Formula  Symmetry  Method  Bulk modulus B [GPa]
Mn6O7F5  Cm  r²SCAN+U  122
BeSe$_2$Zn  #8  r2SCAN meta-GGA  72
AlGe$_3$Y$_2$  #62  r2SCAN meta-GGA  78
AlIrMg  #189  r2SCAN meta-GGA  131
AgNi$_2$Sn$_4$  #166  PET-OMat-S (machine-learned potential)  74
Cu$_2$GeTe$_4$Zn  #82  r²SCAN+rVV10  57
Au$_4$HfMg  #12  r2SCAN meta-GGA  134
NiO$_3$Pt  #148  r²SCAN+U  203
Ba$_2$Bi$_2$Ca  #36  r²SCAN+rVV10  26
Ba$_2$Cu$_2$F$_{12}$Nb  #2  r²SCAN+U  50
Cd5HgS4Te2  P1  Stillinger-Weber (force field)  54
NiRuSn$_2$Ta$_2$  #122  r2SCAN meta-GGA  173